Simulation summary

Compound  Space group  System  Theory  Remark  Result
Tm2Ni3In5  Cmc21  -  PBEsol+DMFT at 600 K with a fixed double counting, paramagnetic  4f levels left out; 4f moments left out  gap in the paramagnetic DMFT spectral function 0.0 eV; m*/m_band (DMFT) 1.11; DMFT-calculated electronic heat capacity coefficient per f.u. 13.7 mJ/(mol K²); largest single-axis instantaneous local moment from dynamical mean-field theory 0.98 Bohr magnetons; largest long-lived local moment along one axis in paramagnetic DMFT 0.06 Bohr magnetons
Fe3O4 (iron oxide)  Imma, #74  double counting: fixed, bands: pbesol, kelvin: 600  PBEsol+DMFT at 600 K with a fixed double counting, paramagnetic  -  gap in the paramagnetic DMFT spectral function 0.0 eV; largest long-lived local moment along one axis in paramagnetic DMFT 4.01 Bohr magnetons; largest single-axis instantaneous local moment from dynamical mean-field theory 4.08 Bohr magnetons
FePd2Se2 (iron palladium selenide)  Ibam, #72  j: 0.7, double counting: fixed, bands: pbesol, kelvin: 600  PBEsol+DMFT at 600 K with J = 0.7 eV and a fixed double counting, paramagnetic  -  gap in the paramagnetic DMFT spectral function 0.0 eV; m*/m_band (DMFT) 2.08; DMFT-calculated electronic heat capacity coefficient per f.u. 16.0 mJ/(mol K²); largest long-lived local moment along one axis in paramagnetic DMFT 1.00 Bohr magnetons; largest single-axis instantaneous local moment from dynamical mean-field theory 2.05 Bohr magnetons
Na2Li4Ti4Te9 (sodium lithium titanium telluride)  P3m1, #156  double counting: fixed, bands: r2scan, kelvin: 600  r2SCAN+DMFT at 600 K with a fixed double counting, paramagnetic  -  gap in the paramagnetic DMFT spectral function 0.0 eV; largest long-lived local moment along one axis in paramagnetic DMFT 1.13 Bohr magnetons; largest single-axis instantaneous local moment from dynamical mean-field theory 1.77 Bohr magnetons
orthorhombic CoP  -  double counting: fixed, bands: r2scan, kelvin: 600  r2SCAN+DMFT at 600 K with a fixed double counting, paramagnetic  -  gap in the paramagnetic DMFT spectral function 0.0 eV; m*/m_band (DMFT) 1.30; DMFT-calculated electronic heat capacity coefficient per f.u. 2.8 mJ/(mol K²); largest long-lived local moment along one axis in paramagnetic DMFT 0.10 Bohr magnetons; largest single-axis instantaneous local moment from dynamical mean-field theory 1.32 Bohr magnetons
Hf-Nb-Mn-Zn compound HfNbMn3Zn  P6_3mc, #186  double counting: fixed, bands: r2scan, kelvin: 600  r2SCAN+DMFT at 600 K with a fixed double counting, paramagnetic  -  gap in the paramagnetic DMFT spectral function 0.0 eV; largest long-lived local moment along one axis in paramagnetic DMFT 0.71 Bohr magnetons; largest single-axis instantaneous local moment from dynamical mean-field theory 2.20 Bohr magnetons
orthorhombic TiNiSi  Pnma  u: 1.0, j: 0.2, double counting: fixed, bands: r2scan, kelvin: 600  r2SCAN+DMFT at 600 K with U = 1 eV, J = 0.2 eV and a fixed double counting, paramagnetic  -  gap in the paramagnetic DMFT spectral function 0.0 eV; m*/m_band (DMFT) 1.02; DMFT-calculated electronic heat capacity coefficient per f.u. 0.6 mJ/(mol K²); largest long-lived local moment along one axis in paramagnetic DMFT 0.02 Bohr magnetons; largest single-axis instantaneous local moment from dynamical mean-field theory 1.49 Bohr magnetons
Mn3Al2B2  Cmmm  double counting: fixed, kelvin: 600  r2SCAN+DMFT at 600 K with a fixed double counting, paramagnetic  -  gap in the paramagnetic DMFT spectral function 0.0 eV; largest single-axis instantaneous local moment from dynamical mean-field theory 2.40 Bohr magnetons
Ga2Mn3CrHf6N2  Imma, #74  -  r2SCAN+DMFT at 600 K with a fixed double counting, paramagnetic  -  gap in the paramagnetic DMFT spectral function 0.0 eV; DMFT instantaneous local magnetic moment 2.6 Bohr magnetons
Fe2Ba3B4C4AsP  Aea2, #41  double counting: fixed, bands: pbesol, kelvin: 600  PBEsol+DMFT at 600 K with a fixed double counting, paramagnetic  -  gap in the paramagnetic DMFT spectral function 0.0 eV; m*/m_band (DMFT) 2.18; DMFT-calculated electronic heat capacity coefficient per f.u. 21.5 mJ/(mol K²); largest long-lived local moment along one axis in paramagnetic DMFT 0.94 Bohr magnetons; largest single-axis instantaneous local moment from dynamical mean-field theory 2.04 Bohr magnetons
TiTa3S6 (titanium tantalum sulfide)  P6_322, #182  double counting: fixed, bands: pbesol, kelvin: 600  PBEsol+DMFT at 600 K with a fixed double counting, paramagnetic  -  gap in the paramagnetic DMFT spectral function 0.0 eV; largest long-lived local moment along one axis in paramagnetic DMFT 1.00 Bohr magnetons; largest single-axis instantaneous local moment from dynamical mean-field theory 1.65 Bohr magnetons
Fe-Ni compound Fe3Ni2  P4/mmm, #123  -  PBEsol+DMFT at 600 K with a fixed double counting, paramagnetic  -  gap in the paramagnetic DMFT spectral function 0.0 eV; largest single-axis instantaneous local moment from dynamical mean-field theory 2.56 Bohr magnetons; largest long-lived local moment along one axis in paramagnetic DMFT 2.17 Bohr magnetons
CaNi5  P6/mmm  -  PBEsol+DMFT at 600 K with a fixed double counting, paramagnetic  -  gap in the paramagnetic DMFT spectral function 0.0 eV; m*/m_band (DMFT) 1.88; DMFT-calculated electronic heat capacity coefficient per f.u. 42.5 mJ/(mol K²); largest single-axis instantaneous local moment from dynamical mean-field theory 1.01 Bohr magnetons; largest long-lived local moment along one axis in paramagnetic DMFT 0.28 Bohr magnetons
La2Co3RuGe4  P-4m2  -  PBEsol+DMFT at 600 K with a fixed double counting, paramagnetic  -  gap in the paramagnetic DMFT spectral function 0.0 eV; m*/m_band (DMFT) 1.51; DMFT-calculated electronic heat capacity coefficient per f.u. 38.2 mJ/(mol K²); DMFT instantaneous local magnetic moment 1.464 Bohr magnetons; long-lived local magnetic moment (DMFT) 0.44 Bohr magnetons
Sc2Co3Ru  R-3m  double counting: fixed, bands: r2scan, kelvin: 600  r2SCAN+DMFT at 600 K with a fixed double counting, paramagnetic  -  gap in the paramagnetic DMFT spectral function 0.0 eV; m*/m_band (DMFT) 1.44; DMFT-calculated electronic heat capacity coefficient per f.u. 24.7 mJ/(mol K²); largest long-lived local moment along one axis in paramagnetic DMFT 0.29 Bohr magnetons; largest single-axis instantaneous local moment from dynamical mean-field theory 1.47 Bohr magnetons
Ba5PbNb2S10 (barium lead niobium sulfide)  Fmm2, #42  double counting: fixed, bands: r2scan, kelvin: 600  r2SCAN+DMFT at 600 K with a fixed double counting, paramagnetic  -  gap in the paramagnetic DMFT spectral function 0.0 eV; largest long-lived local moment along one axis in paramagnetic DMFT 0.32 Bohr magnetons; largest single-axis instantaneous local moment from dynamical mean-field theory 1.67 Bohr magnetons
MnAl3N4  Cm  double counting: following, kelvin: 600  PBEsol+DMFT at 600 K, paramagnetic  -  gap in the paramagnetic DMFT spectral function 0.0 eV; largest long-lived local moment along one axis in paramagnetic DMFT 3.80 Bohr magnetons; largest single-axis instantaneous local moment from dynamical mean-field theory 3.94 Bohr magnetons
Ti-Mn-Ga compound Ti2MnGa  F-43m, #216  double counting: fixed, bands: pbesol, kelvin: 300  PBEsol+DMFT at 300 K with a fixed double counting, paramagnetic  -  gap in the paramagnetic DMFT spectral function 0.0 eV; largest long-lived local moment along one axis in paramagnetic DMFT 0.40 Bohr magnetons; largest single-axis instantaneous local moment from dynamical mean-field theory 2.44 Bohr magnetons
Ni9Ge (nickel germanide)  P4/mmm, #123  double counting: fixed, bands: pbesol, kelvin: 600  PBEsol+DMFT at 600 K with a fixed double counting, paramagnetic  -  gap in the paramagnetic DMFT spectral function 0.0 eV; m*/m_band (DMFT) 2.04; DMFT-calculated electronic heat capacity coefficient per f.u. 144.4 mJ/(mol K²); largest long-lived local moment along one axis in paramagnetic DMFT 0.32 Bohr magnetons; largest single-axis instantaneous local moment from dynamical mean-field theory 1.05 Bohr magnetons
Mo3Fe3CH2  Fd-3m, #227  double counting: fixed, bands: r2scan, kelvin: 600  r2SCAN+DMFT at 600 K with a fixed double counting, paramagnetic  -  gap in the paramagnetic DMFT spectral function 0.0 eV; largest long-lived local moment along one axis in paramagnetic DMFT 0.84 Bohr magnetons; largest single-axis instantaneous local moment from dynamical mean-field theory 2.03 Bohr magnetons
Fe6CoSi (iron cobalt silicide)  P4/mmm, #123  double counting: fixed, kelvin: 600  r2SCAN+DMFT at 600 K with a fixed double counting, paramagnetic  -  gap in the paramagnetic DMFT spectral function 0.0 eV; largest long-lived local moment along one axis in paramagnetic DMFT 2.14 Bohr magnetons; largest single-axis instantaneous local moment from dynamical mean-field theory 2.49 Bohr magnetons
Co-Rh compound Co3Rh  P6_3/mmc, #194  double counting: fixed, bands: r2scan, kelvin: 600  r2SCAN+DMFT at 600 K with a fixed double counting, paramagnetic  -  gap in the paramagnetic DMFT spectral function 0.0 eV; largest long-lived local moment along one axis in paramagnetic DMFT 0.68 Bohr magnetons; largest single-axis instantaneous local moment from dynamical mean-field theory 1.60 Bohr magnetons
Ti-Co-Rh-In compound Ti5Co8Rh2In5  I4/m, #87  double counting: fixed, bands: r2scan, kelvin: 600  r2SCAN+DMFT at 600 K with a fixed double counting, paramagnetic  -  gap in the paramagnetic DMFT spectral function 0.0 eV
V7CrGa4N4 (vanadium chromium gallium nitride)  P6_3mc, #186  double counting: following, bands: pbesol, kelvin: 600  PBEsol+DMFT at 600 K, paramagnetic  -  gap in the paramagnetic DMFT spectral function 0.0 eV; m*/m_band (DMFT) 1.41; DMFT-calculated electronic heat capacity coefficient per f.u. 42.5 mJ/(mol K²); largest long-lived local moment along one axis in paramagnetic DMFT 0.85 Bohr magnetons; largest single-axis instantaneous local moment from dynamical mean-field theory 2.18 Bohr magnetons